{"formula": "Mg2HfSnN4 (magnesium hafnium tin nitride)", "sg": "P2/m", "xc": "r2SCAN", "stiffness matrix element C46 [GPa]": -38.3}
{"formula": "SrZn", "sg": "R-3m", "xc": "r2SCAN+rVV10", "stiffness matrix element C11 [GPa]": 44.5, "stiffness matrix element C12 [GPa]": 20.6, "stiffness matrix element C13 [GPa]": 12.9, "stiffness matrix element C33 [GPa]": 23.5, "stiffness matrix element C44 [GPa]": 6.4, "stiffness matrix element C14 [GPa]": 3.3}
{"formula": "intermetallic MgZrInGa", "sg": "Pmmm", "xc": "r2SCAN", "stiffness matrix element C44 [GPa]": 61.1, "stiffness matrix element C55 [GPa]": 61.1, "stiffness matrix element C66 [GPa]": 57.9}
{"formula": "Mg7In3", "sg": "C2/m", "xc": "r2SCAN", "stiffness matrix element C46 [GPa]": 0.4}
{"formula": "GdPd2Ga", "sg": "Pnma", "xc": "r2SCAN", "stiffness matrix element C44 [GPa]": 32.5, "stiffness matrix element C55 [GPa]": 45.1, "stiffness matrix element C66 [GPa]": 40.2}
{"formula": "intermetallic TaRhPt4", "sg": "C2/m", "xc": "r2SCAN", "stiffness matrix element C46 [GPa]": -30.9}
{"formula": "L12 Rh3Ta", "xc": "r2SCAN", "stiffness matrix element C11 [GPa]": 449, "stiffness matrix element C12 [GPa]": 206, "stiffness matrix element C44 [GPa]": 203}
{"formula": "O7Si2V2", "sg": "Fd-3m", "xc": "r2SCAN+U", "stiffness matrix element C11 [GPa]": 573, "stiffness matrix element C12 [GPa]": 137, "stiffness matrix element C44 [GPa]": 151}
{"formula": "Ga2TiO5 (gallium titanium oxide)", "sg": "P2_1", "xc": "r2SCAN", "stiffness matrix element C11 [GPa]": 311, "stiffness matrix element C12 [GPa]": 113, "stiffness matrix element C13 [GPa]": 180, "stiffness matrix element C22 [GPa]": 292, "stiffness matrix element C23 [GPa]": 156, "stiffness matrix element C33 [GPa]": 306}
{"formula": "Sc2MgPt4Al", "sg": "P4/mmm", "xc": "r2SCAN", "stiffness matrix element C11 [GPa]": 265, "stiffness matrix element C12 [GPa]": 97.8, "stiffness matrix element C13 [GPa]": 110, "stiffness matrix element C33 [GPa]": 260, "stiffness matrix element C44 [GPa]": 58.8, "stiffness matrix element C66 [GPa]": 12.9}
{"formula": "Ni5Al2Ge (nickel aluminum germanide)", "sg": "I4/mmm", "xc": "r2SCAN", "stiffness matrix element C11 [GPa]": 279, "stiffness matrix element C12 [GPa]": 112, "stiffness matrix element C13 [GPa]": 177, "stiffness matrix element C33 [GPa]": 218, "stiffness matrix element C44 [GPa]": 124, "stiffness matrix element C66 [GPa]": 86.6}
{"formula": "Ti5SnN (titanium tin nitride)", "sg": "Immm", "xc": "r2SCAN", "stiffness matrix element C11 [GPa]": 249, "stiffness matrix element C12 [GPa]": 64.0, "stiffness matrix element C13 [GPa]": 72.6, "stiffness matrix element C22 [GPa]": 293, "stiffness matrix element C23 [GPa]": 77.1, "stiffness matrix element C33 [GPa]": 273}
{"formula": "Ti3Ga", "sg": "Pmmn", "xc": "r2SCAN", "stiffness matrix element C44 [GPa]": 53.6, "stiffness matrix element C55 [GPa]": 85.8, "stiffness matrix element C66 [GPa]": 61.5}
{"formula": "RbCrCl3 (rubidium chromium chloride)", "sg": "C2/c", "xc": "r2SCAN+U+rVV10", "stiffness matrix element C11 [GPa]": 36.9, "stiffness matrix element C12 [GPa]": 12.5, "stiffness matrix element C13 [GPa]": 10.0, "stiffness matrix element C22 [GPa]": 39.4, "stiffness matrix element C23 [GPa]": 9.4, "stiffness matrix element C33 [GPa]": 43.2}
{"formula": "intermetallic TiV3Mo4", "sg": "P4/mmm", "xc": "r2SCAN", "stiffness matrix element C11 [GPa]": 271, "stiffness matrix element C12 [GPa]": 230, "stiffness matrix element C13 [GPa]": 160, "stiffness matrix element C33 [GPa]": 330, "stiffness matrix element C44 [GPa]": 19.8, "stiffness matrix element C66 [GPa]": 82.6}
{"formula": "Br2Hg2S2Sn", "sg": "P2_1/c", "xc": "r2SCAN+rVV10", "stiffness matrix element C11 [GPa]": 27.2, "stiffness matrix element C12 [GPa]": 20.0, "stiffness matrix element C13 [GPa]": 19.6, "stiffness matrix element C22 [GPa]": 40.9, "stiffness matrix element C23 [GPa]": 18.6, "stiffness matrix element C33 [GPa]": 34.5}
{"formula": "α-mercury(I) molybdate", "sg": "C2/c", "xc": "r2SCAN+rVV10", "stiffness matrix element C11 [GPa]": 98.8, "stiffness matrix element C12 [GPa]": 44.1, "stiffness matrix element C13 [GPa]": 96.0, "stiffness matrix element C22 [GPa]": 65.6, "stiffness matrix element C23 [GPa]": 56.4, "stiffness matrix element C33 [GPa]": 183}
{"formula": "Al2Se2Te2Zn", "sg": "P1", "xc": "r2SCAN+rVV10", "stiffness matrix element C44 [GPa]": 36.0, "stiffness matrix element C55 [GPa]": 35.3, "stiffness matrix element C66 [GPa]": 33.4, "stiffness matrix element C14 [GPa]": 0.2, "stiffness matrix element C15 [GPa]": -1.0, "stiffness matrix element C16 [GPa]": -0.5}
{"formula": "C2F3Sc4", "sg": "P-3m1", "xc": "r2SCAN+rVV10", "stiffness matrix element C11 [GPa]": 252, "stiffness matrix element C12 [GPa]": 62.7, "stiffness matrix element C13 [GPa]": 26.3, "stiffness matrix element C33 [GPa]": 72.9, "stiffness matrix element C44 [GPa]": 19.7, "stiffness matrix element C14 [GPa]": -7.0}
{"formula": "PtS6Te2", "sg": "C2/m", "xc": "r2SCAN+rVV10", "stiffness matrix element C11 [GPa]": 24.6, "stiffness matrix element C12 [GPa]": 9.6, "stiffness matrix element C13 [GPa]": 8.4, "stiffness matrix element C22 [GPa]": 129, "stiffness matrix element C23 [GPa]": 31.9, "stiffness matrix element C33 [GPa]": 53.2}
{"formula": "intermetallic Ba2Pd2In", "sg": "C2/c", "xc": "r2SCAN", "stiffness matrix element C11 [GPa]": 62.1, "stiffness matrix element C12 [GPa]": 31.3, "stiffness matrix element C13 [GPa]": 40.1, "stiffness matrix element C22 [GPa]": 68.3, "stiffness matrix element C23 [GPa]": 36.4, "stiffness matrix element C33 [GPa]": 73.1}
{"formula": "VMoCoPt", "sg": "Pmmm", "xc": "r2SCAN", "stiffness matrix element C11 [GPa]": 309, "stiffness matrix element C12 [GPa]": 197, "stiffness matrix element C13 [GPa]": 183, "stiffness matrix element C22 [GPa]": 339, "stiffness matrix element C23 [GPa]": 168, "stiffness matrix element C33 [GPa]": 419}
{"formula": "Mg2CrWO6 (magnesium chromium tungsten oxide)", "sg": "P1", "xc": "r2SCAN+U", "stiffness matrix element C44 [GPa]": 116, "stiffness matrix element C55 [GPa]": 101, "stiffness matrix element C66 [GPa]": 99.4, "stiffness matrix element C14 [GPa]": -10.3, "stiffness matrix element C15 [GPa]": 8.1, "stiffness matrix element C16 [GPa]": 1.7}
{"formula": "YMnSi2", "sg": "P21/m", "xc": "r2SCAN", "stiffness matrix element C46 [GPa]": 4.3}
{"formula": "intermetallic Pt5Al3", "sg": "Cmmm", "xc": "r2SCAN", "stiffness matrix element C11 [GPa]": 298, "stiffness matrix element C12 [GPa]": 190, "stiffness matrix element C13 [GPa]": 172, "stiffness matrix element C22 [GPa]": 308, "stiffness matrix element C23 [GPa]": 181, "stiffness matrix element C33 [GPa]": 319}
{"formula": "MgAl5", "sg": "P1", "xc": "r2SCAN", "stiffness matrix element C24 [GPa]": -10.1, "stiffness matrix element C25 [GPa]": 2.2, "stiffness matrix element C26 [GPa]": -4.9, "stiffness matrix element C34 [GPa]": 7.8, "stiffness matrix element C35 [GPa]": 1.2, "stiffness matrix element C36 [GPa]": -1.7}
{"formula": "BaMn2O14Si4Sr2", "sg": "C2", "xc": "r2SCAN+U and HSE06", "stiffness matrix element C46 [GPa]": 4.6}
{"formula": "YFe2SiP", "sg": "I4mm", "xc": "r2SCAN", "stiffness matrix element C11 [GPa]": 235, "stiffness matrix element C12 [GPa]": 65.5, "stiffness matrix element C13 [GPa]": 74.7, "stiffness matrix element C33 [GPa]": 170, "stiffness matrix element C44 [GPa]": 103, "stiffness matrix element C66 [GPa]": 96.4}
{"formula": "Ba6NP2", "sg": "P2_1/c", "xc": "r2SCAN+rVV10", "stiffness matrix element C46 [GPa]": 0.9}
{"formula": "K2VF5 (potassium vanadium fluoride)", "sg": "Immm", "xc": "r2SCAN+U", "stiffness matrix element C44 [GPa]": 7.1, "stiffness matrix element C55 [GPa]": 9.1, "stiffness matrix element C66 [GPa]": 34.1}
{"formula": "Ti5GaSb3 (titanium gallium antimonide)", "sg": "P6_3/mcm", "xc": "r2SCAN", "stiffness matrix element C11 [GPa]": 230, "stiffness matrix element C12 [GPa]": 83.4, "stiffness matrix element C13 [GPa]": 59.3, "stiffness matrix element C33 [GPa]": 252, "stiffness matrix element C44 [GPa]": 69.5}
{"formula": "As3La6P2Te", "sg": "C2/m", "xc": "r2SCAN+rVV10", "stiffness matrix element C11 [GPa]": 162, "stiffness matrix element C12 [GPa]": 25.8, "stiffness matrix element C13 [GPa]": 30.1, "stiffness matrix element C22 [GPa]": 127, "stiffness matrix element C23 [GPa]": 64.0, "stiffness matrix element C33 [GPa]": 122}